Calculated properties

DFT-r2SCAN predicts that Bi5Zr2O12 [C2/m] has an energy above hull (E<sub>hull</sub>) of 95 meV/atom, an atomization energy per atom of 4.93 eV/atom, a mass per unit volume of 8.06 g cm⁻³ and a ΔE<sub>f</sub> with SOC of -1.814 eV/atom.
r2SCAN+U predicts that CuMn4O8 [C2/m] has an energy above hull (E<sub>hull</sub>) of 48 meV/atom and a mass per unit volume of 4.49 g cm⁻³.
r2SCAN+rVV10 gives PtSeS [R-3m] an energy above hull (E<sub>hull</sub>) of 18 meV/atom, an atomization energy per atom of 4.39 eV/atom, a mass per unit volume of 8.32 g cm⁻³ and a ΔE<sub>f</sub> with SOC of -0.423 eV/atom.
DFT-r2SCAN gives K<sub>2</sub>BiPaO<sub>6</sub> [Fm-3m] an energy above hull (E<sub>hull</sub>) of 0.0 meV/atom, an atomization energy per atom of 5.10 eV/atom, a mass per unit volume of 6.59 g cm⁻³ and a ΔE<sub>f</sub> with SOC of -2.320 eV/atom.
r2SCAN+rVV10 gives C10H14O3S2 [P21] an energy above hull (E<sub>hull</sub>) of 211 meV/atom, an atomization energy per atom of 4.50 eV/atom and a mass per unit volume of 1.51 g cm⁻³.
DFT-r2SCAN predicts that UVSe<sub>3</sub> [Pnma] has an energy above hull (E<sub>hull</sub>) of 0.0 meV/atom, an atomization energy per atom of 4.95 eV/atom, a mass per unit volume of 7.72 g cm⁻³ and a ΔE<sub>f</sub> with SOC of -1.396 eV/atom.
r2SCAN+rVV10 gives Rb<sub>3</sub>Cr<sub>2</sub>PuSe<sub>6</sub> [C2/m] an energy above hull (E<sub>hull</sub>) of 45 meV/atom, an atomization energy per atom of 3.79 eV/atom, a mass per unit volume of 5.59 g cm⁻³ and a ΔE<sub>f</sub> with SOC of -1.292 eV/atom.
DFT-r2SCAN predicts that K<sub>3</sub>Mg<sub>2</sub>HgF<sub>9</sub> [P-3m1] has an energy above hull (E<sub>hull</sub>) of 24 meV/atom, an atomization energy per atom of 4.04 eV/atom, a mass per unit volume of 4.16 g cm⁻³ and a ΔE<sub>f</sub> with SOC of -3.082 eV/atom.
r2SCAN+rVV10 predicts that Ga(NH<sub>3</sub>)F<sub>3</sub> [Aem2] has an energy above hull (E<sub>hull</sub>) of 0.0 meV/atom, an atomization energy per atom of 3.93 eV/atom and a mass per unit volume of 3.40 g cm⁻³.
r2SCAN+rVV10 gives C<sub>5</sub>H<sub>4</sub>AgF<sub>3</sub>N<sub>2</sub>O<sub>3</sub>S [C2/c] an energy above hull (E<sub>hull</sub>) of 325 meV/atom, an atomization energy per atom of 4.55 eV/atom and a mass per unit volume of 2.57 g cm⁻³.
DFT-r2SCAN predicts that CmO(OH) [P21/m] has an energy above hull (E<sub>hull</sub>) of 0.0 meV/atom, an atomization energy per atom of 5.60 eV/atom, a mass per unit volume of 9.46 g cm⁻³, a M<sub>tot</sub> of 0.00 μB per formula unit and a ΔE<sub>f</sub> with SOC of -2.632 eV/atom.
r2SCAN+rVV10 gives C<sub>11</sub>H<sub>9</sub>F<sub>2</sub>NO<sub>2</sub> [P-1] an energy above hull (E<sub>hull</sub>) of 262 meV/atom, an atomization energy per atom of 5.10 eV/atom and a mass per unit volume of 1.61 g cm⁻³.
r2SCAN+rVV10 predicts that K2AgPS4 [P-1] has an energy above hull (E<sub>hull</sub>) of 9 meV/atom, an atomization energy per atom of 3.49 eV/atom and a mass per unit volume of 2.88 g cm⁻³.
r2SCAN+rVV10 gives KAl<sub>2</sub>Br<sub>7</sub> [P2<sub>1</sub>/c] an energy above hull (E<sub>hull</sub>) of 11 meV/atom, an atomization energy per atom of 3.31 eV/atom and a mass per unit volume of 3.27 g cm⁻³.
r2SCAN+rVV10 predicts that Li<sub>3</sub>Pb<sub>2</sub>Br<sub>7</sub> [Cmc2<sub>1</sub>] has an energy above hull (E<sub>hull</sub>) of 54 meV/atom, an atomization energy per atom of 3.13 eV/atom, a mass per unit volume of 4.85 g cm⁻³ and a ΔE<sub>f</sub> with SOC of -1.293 eV/atom.
r2SCAN+U+rVV10 predicts that SrCa<sub>2</sub>MnBr<sub>8</sub> [P2/m] has an energy above hull (E<sub>hull</sub>) of 39 meV/atom and a mass per unit volume of 3.76 g cm⁻³.